Simulation summary

According to DFT-r2SCAN, Ti3WC4 (R-3m) has an elastic modulus c11 of 586 GPa, an elastic modulus c12 of 138 GPa, an elastic modulus c13 of 158 GPa, an elastic modulus c33 of 553 GPa, an elastic modulus c44 of 220 GPa and an elastic modulus c14 of -19.4 GPa.
According to DFT-r2SCAN, GaIn2Zr (I4/mmm) has an elastic modulus c11 of 161 GPa, an elastic modulus c12 of 88.8 GPa, an elastic modulus c13 of 43.6 GPa, an elastic modulus c33 of 169 GPa, an elastic modulus c44 of 65.5 GPa and an elastic modulus c66 of 94.4 GPa.
At the r²SCAN+rVV10 level, C9H11AlO2S (P-1) shows an elastic modulus c11 of 15.5 GPa, an elastic modulus c12 of 8.7 GPa, an elastic modulus c13 of 6.9 GPa, an elastic modulus c22 of 14.8 GPa, an elastic modulus c23 of 5.6 GPa and an elastic modulus c33 of 17.3 GPa.
At the r²SCAN+rVV10 level, Br2ORu (Immm) shows an elastic modulus c44 of 25.0 GPa, an elastic modulus c55 of 11.2 GPa and an elastic modulus c66 of 28.0 GPa.
At the DFT-r2SCAN level, Ag5Ca4Cu2 (P2/m) shows an elastic modulus c46 of 0.7 GPa.
According to DFT-r2SCAN, Ca2In3MgPt2 (Cm) has an elastic modulus c44 of 56.3 GPa, an elastic modulus c55 of 30.3 GPa, an elastic modulus c66 of 30.3 GPa, an elastic modulus c15 of 0.4 GPa, an elastic modulus c25 of 1.9 GPa and an elastic modulus c35 of 1.7 GPa.
According to DFT-r2SCAN, Sr3Au4In4 (Immm) has an elastic modulus c11 of 94.8 GPa, an elastic modulus c12 of 55.0 GPa, an elastic modulus c13 of 35.9 GPa, an elastic modulus c22 of 81.7 GPa, an elastic modulus c23 of 41.1 GPa and an elastic modulus c33 of 102 GPa.
According to r²SCAN+rVV10, O2SnSr (Pmmn) (remark: elastically unstable) has an elastic modulus c44 of 15.0 GPa, an elastic modulus c55 of -1.3 GPa and an elastic modulus c66 of 9.5 GPa.
According to r²SCAN+rVV10, C8H6CrO4 (P-1) has an elastic modulus c11 of 20.1 GPa, an elastic modulus c12 of 7.2 GPa, an elastic modulus c13 of 6.7 GPa, an elastic modulus c22 of 17.4 GPa, an elastic modulus c23 of 6.3 GPa and an elastic modulus c33 of 22.4 GPa.
According to DFT-r2SCAN, CaGa2 (P6_3/mmc) has an elastic modulus c11 of 128 GPa, an elastic modulus c12 of 35.7 GPa, an elastic modulus c13 of 29.0 GPa, an elastic modulus c33 of 74.1 GPa and an elastic modulus c44 of 62.8 GPa.
According to DFT-r2SCAN, Ti2Cu4GaAl (P4/mmm) has an elastic modulus c11 of 264 GPa, an elastic modulus c12 of 52.8 GPa, an elastic modulus c13 of 134 GPa, an elastic modulus c33 of 183 GPa, an elastic modulus c44 of 106 GPa and an elastic modulus c66 of 25.1 GPa.
According to DFT-r2SCAN, Mg6SrZn2 (P4/mmm) has an elastic modulus c11 of 50.1 GPa, an elastic modulus c12 of 31.2 GPa, an elastic modulus c13 of 37.8 GPa, an elastic modulus c33 of 44.3 GPa, an elastic modulus c44 of 36.6 GPa and an elastic modulus c66 of 31.9 GPa.
According to DFT-r2SCAN, CuGaSr (P2_13) has an elastic modulus c11 of 66.8 GPa, an elastic modulus c12 of 44.3 GPa and an elastic modulus c44 of 24.0 GPa.
According to DFT-r2SCAN, BiO12P4 (C2/c) has an elastic modulus c11 of 99.2 GPa, an elastic modulus c12 of 21.6 GPa, an elastic modulus c13 of 19.5 GPa, an elastic modulus c22 of 112 GPa, an elastic modulus c23 of 2.4 GPa and an elastic modulus c33 of 87.2 GPa.
According to DFT-r2SCAN, SrMg5Zn2 (Immm) has an elastic modulus c44 of 13.2 GPa, an elastic modulus c55 of 34.8 GPa and an elastic modulus c66 of 37.6 GPa.
According to r²SCAN+rVV10, PdC10N2H10Cl6 (P-1) has an elastic modulus c11 of 16.9 GPa, an elastic modulus c12 of 6.0 GPa, an elastic modulus c13 of 11.3 GPa, an elastic modulus c22 of 32.8 GPa, an elastic modulus c23 of 13.7 GPa and an elastic modulus c33 of 26.0 GPa.
At the r²SCAN+U level, Bi2CoO8Ru (Cmmm) shows an elastic modulus c44 of 66.3 GPa, an elastic modulus c55 of 86.5 GPa and an elastic modulus c66 of 33.6 GPa.
At the DFT-r2SCAN level, Ir2TaGa (P4/mmm) shows an elastic modulus c11 of 469 GPa, an elastic modulus c12 of 160 GPa, an elastic modulus c13 of 197 GPa, an elastic modulus c33 of 422 GPa, an elastic modulus c44 of 141 GPa and an elastic modulus c66 of 99.4 GPa.
At the DFT-r2SCAN level, P2Sc3 (Pnma) shows an elastic modulus c44 of 74.3 GPa, an elastic modulus c55 of 65.6 GPa and an elastic modulus c66 of 76.9 GPa.
According to DFT-r2SCAN, Mg8Pd2Au (C2/m) has an elastic modulus c11 of 61.1 GPa, an elastic modulus c12 of 34.8 GPa, an elastic modulus c13 of 46.5 GPa, an elastic modulus c22 of 106 GPa, an elastic modulus c23 of 55.2 GPa and an elastic modulus c33 of 102 GPa.
According to DFT-r2SCAN, GaPdSnSr (R3m) has an elastic modulus c11 of 109 GPa, an elastic modulus c12 of 51.5 GPa, an elastic modulus c13 of 39.5 GPa, an elastic modulus c33 of 74.5 GPa, an elastic modulus c44 of 28.8 GPa and an elastic modulus c14 of -4.6 GPa.
According to DFT-r2SCAN, B2HfV4 (Cmmm) has an elastic modulus c44 of 122 GPa, an elastic modulus c55 of 133 GPa and an elastic modulus c66 of 123 GPa.
According to r²SCAN+U, TiV(PO4)2 (P1) has an elastic modulus c11 of 218 GPa, an elastic modulus c12 of 90.7 GPa, an elastic modulus c13 of 99.3 GPa, an elastic modulus c22 of 236 GPa, an elastic modulus c23 of 108 GPa and an elastic modulus c33 of 236 GPa.
At the DFT-r2SCAN level, C4TaTi3 (Pm-3m) shows an elastic modulus c11 of 593 GPa, an elastic modulus c12 of 132 GPa and an elastic modulus c44 of 209 GPa.
At the DFT-r2SCAN level, MgPd5Sb (P4/mmm) shows an elastic modulus c11 of 184 GPa, an elastic modulus c12 of 110 GPa, an elastic modulus c13 of 123 GPa, an elastic modulus c33 of 182 GPa, an elastic modulus c44 of 74.7 GPa and an elastic modulus c66 of 64.0 GPa.
According to DFT-r2SCAN, MoNiPt2 (I4/mmm) has an elastic modulus c11 of 367 GPa, an elastic modulus c12 of 245 GPa, an elastic modulus c13 of 216 GPa, an elastic modulus c33 of 412 GPa, an elastic modulus c44 of 156 GPa and an elastic modulus c66 of 196 GPa.
At the DFT-r2SCAN level, Pd4Sc3Zn (R-3m) shows an elastic modulus c11 of 175 GPa, an elastic modulus c12 of 108 GPa, an elastic modulus c13 of 94.2 GPa, an elastic modulus c33 of 187 GPa, an elastic modulus c44 of 12.2 GPa and an elastic modulus c14 of -4.5 GPa.
According to DFT-r2SCAN, SnTaTi2 (P4/mmm) has an elastic modulus c11 of 191 GPa, an elastic modulus c12 of 132 GPa, an elastic modulus c13 of 95.1 GPa, an elastic modulus c33 of 228 GPa, an elastic modulus c44 of 90.3 GPa and an elastic modulus c66 of 78.9 GPa.
At the DFT-r2SCAN level, N2TiZr2 (C2/m) shows an elastic modulus c44 of 106 GPa, an elastic modulus c55 of 132 GPa, an elastic modulus c66 of 110 GPa, an elastic modulus c15 of 5.6 GPa, an elastic modulus c25 of 12.5 GPa and an elastic modulus c35 of -12.1 GPa.
At the r²SCAN+U level, CrLaO6Ru (P-1) shows an elastic modulus c11 of 252 GPa, an elastic modulus c12 of 139 GPa, an elastic modulus c13 of 105 GPa, an elastic modulus c22 of 255 GPa, an elastic modulus c23 of 106 GPa and an elastic modulus c33 of 178 GPa.
At the r²SCAN+rVV10 level, AsBaCa (I4/mmm) shows an elastic modulus c11 of 68.1 GPa, an elastic modulus c12 of 20.5 GPa, an elastic modulus c13 of 13.2 GPa, an elastic modulus c33 of 85.3 GPa, an elastic modulus c44 of 17.4 GPa and an elastic modulus c66 of 39.3 GPa.
At the DFT-r2SCAN level, La5Sn5Zn2 (C2/m) shows an elastic modulus c46 of -8.4 GPa.